At the HSE06+D3(BJ) level, α-As shows a cell volume (hexagonal axes, 6 atoms) of 120.9 Å³ and a volume per atom of 20.15 Å³.
According to PBEsol, ZnCdSi2O6 in R3, rhombohedral has a cell volume (hexagonal axes, 30 atoms) of 293.8 Å³.
According to MACE-MPA-0 (machine-learned potential), Ga2Al2B3As7 in R3m has a cell volume (hexagonal axes) of 809.8 Å³ and a number of formula units Z of 3.
According to r²SCAN, Sn3Ru2 in Pcca, orthorhombic has a cell volume of 382.8 Å³ and a number of formula units Z of 4.
At the r²SCAN level, SnPd5 in C2, monoclinic shows a cell volume (12 atoms) of 187.6 Å³.
According to PBEsol, Ga6Fe5Mn in Immm, orthorhombic (remark: not the ground state) has a cell volume (24 atoms) of 294.0 Å³.
According to PET-OMAD-S (machine-learned potential), CaBiSe3 in C2/m has a cell volume (Z = 4) of 599.7 Å³ and a volume per atom of 29.98 Å³.
At the PBEsol level, Rh3Ir5 in I-4m2 shows a cell volume of 221.6 Å³ and a number of atoms in the cell of 16.